{"formula": "CsH", "sg": "Cmcm", "xc": "r²SCAN+rVV10 shifted to the HSE06 gap", "real part of the refractive index for E ∥ a at 589 nm": 1.85, "n_b(589 nm)": 1.86, "c-axis refractive index at 589 nm": 1.84, "experiment": "CsH (Fm-3m): refractive index = 1.28 (at 589 nm)"}
{"formula": "Mo0.85Pt0.15S2", "sg": "R3m", "case": "random alloy", "xc": "HSE06", "calculated E_g [eV]": 0.68}
{"formula": "orthorhombic LiSiON", "sg": "Pca2_1, no. 29", "xc": "r²SCAN", "magnitude of the N quadrupole coupling constant [MHz]": 1.78, "highest NQR transition frequency for N [MHz]": 1.34}
{"formula": "orthorhombic barium bismuth indium selenide Ba2BiInSe5", "sg": "Cmc2_1, no. 36", "xc": "r²SCAN+rVV10", "electron DOS mass m_de [m_0]": 0.27, "effective DOS N_c (T = 300 K) [cm⁻³]": 3.4e+18, "CB1–CB2 separation [eV]": 0.44, "hole eff. mass [m_0]": 0.84, "hole density-of-states effective mass [m_0]": 1.5, "effective density of states in the valence band at 300 K [cm⁻³]": 4.5e+19}